## Zr4NbZn3 (space group Im-3m)
DFT-r2SCAN results
total magnetic moment: 0.00 μB per formula unit

## Ba4NiOs2O12 (space group R-3m)
r²SCAN+U results
total spin moment: 4.00 μB/formula unit

## Hg3As2Se6 (space group I-43m)
r²SCAN+rVV10 results
total spin moment: 0.00 μB per formula unit

## LuReN2 (space group I-42d)
DFT-r2SCAN results
total magnetic moment per formula unit: 0.00 μB

## InMnGaBr6 (space group P312)
DFT (LDA) results
remark: another spin order may be lower
total magnetic moment: 5.00 μB/formula unit

## MnAlSi (space group P4/nmm)
DFT-PBEsol results
net magnetic moment: 1.59 μB/formula unit

## La3InO6 (space group Cmc2_1)
r²SCAN+rVV10 results
magnetic moment: 0.00 μB/formula unit

## RbIrF6 (space group P-1)
DFT-r2SCAN results
net moment per formula unit: 0.00 μB

## CuNi3O6 (space group R3)
DFT-r2SCAN results
net magnetisation: 1.0 μB per formula unit

## MnSeO4 (space group Cmcm)
r²SCAN+rVV10 results
magnetic moment: 0.00 μB per formula unit

## CaMn2O4 (space group Pbcm)
optB86b-vdW results
remark: in its own antiferromagnetic order
total spin moment: 0.00 μB/formula unit

## YTh3C2 (space group R3m)
DFT-PBEsol results
total spin moment: 0.00 μB per formula unit